First-principles data

BaSrZrMnO6 (#216), parallel (FM) spin order; HISS; maximum atom-resolved spin moment: 2.627 μ_B
Ca3Ni2Sn7 (Cmmm); r²SCAN; electron occupation of the 3d subshell per nickel atom: 9.0; DOS-weighted average of E − E_F over occupied Ni 3d states: -2.05 eV; electron occupation of the 5s subshell per tin atom: 1.6; DOS-weighted average of E − E_F over occupied Sn 5s states: -7.35 eV; electron occupation of the 5p subshell per tin atom: 3.0; DOS-weighted average of E − E_F over occupied Sn 5p states: -2.87 eV
CoFeSbO6 (P-31c); r2SCAN+U; ΔE_hull: 117 meV/atom; ρ_calc: 5.99 g/cm³; heat of formation with spin-orbit effects included: -1.347 eV atom⁻¹
Y3InO6 (R-3), N on O's site, site 18f at 0.03 0.21 0.4; r2SCAN with HSE06 band edges; emission FWHM at 300 K for electron capture in charge state 0: 0.58 eV
monoclinic BaTi2O5(10-1) on cubic SrTiO3(110); r2SCAN+rVV10; work per unit area to separate the interface into two free surfaces: 2.03 J/m²; shortest film–substrate distance: 1.89 Å; interface dipole (ID): 0.122 eV
a-O-Sc (40 at.% Sc, balance O), Si_Sc; HSE (remark: this method failed its lab check; a learned potential made the glass); σ of ε(+1/-1) − E_VBM over sites: 0.16 eV
La4RhIrSe2 (#10); r2SCAN+rVV10; σ_abs/V for a small spherical nanoparticle in water at λ = 400–700 nm: 10 μm²/μm³; σ_abs/V for a small spherical nanoparticle in water at λ = 700–1350 nm: 7.9 μm²/μm³
BaMgCoGa2 (#123); MACE-MPA-0 (machine-learned potential); heat of formation: -0.26 eV atom⁻¹
Sn2TiPbO6 (P4mm); GW (G₀W₀@r2SCAN); calculated band gap E_g: 1.86 eV
TlBa2CuO5 (Tl-1201); r²SCAN; average QTAIM charge of Tl: 1.42 e; average QTAIM charge of Ba: 1.57 e; average QTAIM charge of Cu: 1.21 e; average QTAIM charge of O: -1.15 e
NbGe2 in contact with In2AsP(001); r2SCAN with HSE06 band edges (remark: this method failed a lab check: a barrier's change between two contacts on one III–V crystal; this method failed a lab check: a barrier's change between two nitrides or other such compounds on Si or Ge); Φ_Bn: 0.03 eV; Φ_Bp: 0.72 eV
BaNi2Sn2O7 (#139), at T = 600 K; r2SCAN+U; lattice thermal conductivity: 3.2 W/(m K); isotopically pure lattice thermal conductivity: 3.2 W/(m K); κ_ph with boundary scattering for 100 nm grains: 2.7 W/(m K); lattice thermal diffusivity α_L: 0.99 mm²/s; constant-volume heat capacity: 3.19 MJ/(m³ K); heat-capacity-weighted phonon–phonon linewidth in per cent of frequency: 5.1
YScF6 (#225), n-type conduction; r2SCAN + spin-orbit coupling; Seebeck coefficient α for a doping density of 1e+18/cm³ at 900 K: -851 μV/K; Seebeck coefficient α for a doping density of 1e+19/cm³ at 900 K: -653 μV/K; Seebeck coefficient α for a doping density of 1e+20/cm³ at 900 K: -454 μV/K; Seebeck coefficient α for a doping density of 1e+21/cm³ at 900 K: -255 μV/K
zincblende MgS, (110) facet, MgS-terminated, with MgS beneath, from the bulk band edges; HSE; surface EA: 2.69 eV
Ba2CaAu3Bi4 (#115); r2SCAN+rVV10; Re(ε) at 633 nm: 5.6; ε″(633 nm): 15
CaCu5-type LaNi5 (P6/mmm); HSEsol; elastic constant C33: 240 GPa; elastic constant C44: 59.2 GPa; elastic constant C66: 46.4 GPa; vs observed: C33 = 230 GPa (hexagonal), C44 = 59.9 GPa (hexagonal)
Ag2Ti4O9 (#12), Nb_Ti, Wyckoff 4i, at 0.39 0 0.14 in direct coordinates; r2SCAN with HSE06 band edges (remark: further charges may be stable); zero-phonon line for hole capture in charge state 0: 2.71 eV; reorganisation energy λ for hole capture by a centre of charge 0: 0.64 eV; average phonon energy for hole capture in charge state 0: 79 meV; lower bound on the Huang–Rhys factor S for hole capture in charge state 0: 8.0; classical barrier for nonradiative hole capture in charge state 0: 1.68 eV; E_em (radiative h⁺ capture, initial charge 0): 2.07 eV
Ta2Pd3Pt2 (C2/m); r²SCAN; single-crystal elastic constant C44: 133 GPa; single-crystal elastic constant C55: 90.5 GPa; single-crystal elastic constant C66: 121 GPa; single-crystal elastic constant C15: -21.5 GPa; single-crystal elastic constant C25: 4.6 GPa; single-crystal elastic constant C35: 7.7 GPa
Sr6Ru3O14 (#143); PBEsol+U; effective e_33 along the optimum direction: 0.94 C m⁻²; highest longitudinal piezoelectric charge constant d: 48.8 pC/N; largest shear piezoelectric strain coefficient: 52.6 pC/N; magnitude of d_h: 12.5 pC/N; highest longitudinal piezoelectric coefficient g: 268 mV m/N; maximum piezoelectric coupling k² for the thickness mode: 11.4 %
HfW4Si3C8 (P3m1), +3% biaxial strain in the (0001) plane; LDA; calculated band gap E_g: 0.00 eV
Au4Zn8Ga (#25); r²SCAN; plasma frequency ω_p: 6.20 eV; rms Fermi velocity ⟨v_F²⟩^(1/2): 9.60 ×10⁵ m/s; ρ_0λ product: 13.3 ×10⁻¹⁶ Ω m²; ω_p,min: 5.29 eV; maximum plasma frequency: 7.10 eV; best-axis ρλ: 10.9 ×10⁻¹⁶ Ω m²
orthorhombic IrGe(001) on B2 HoHg(100); r2SCAN+rVV10; work per unit area to separate the interface into two free surfaces: 3.97 J/m²; shortest film–substrate distance: 2.78 Å; contact potential difference: 1.34 eV
LaPdGa4 (#63); r²SCAN; Re(ε) at 633 nm: -12; ε″(633 nm): 26
Na2PbMnBr6 (R3), I substituting for Br (site 1 of 2), 1 in 18; TASK; total magnetization of the cell: 14.99 μ_B; maximum atom-resolved spin moment: 4.638 μ_B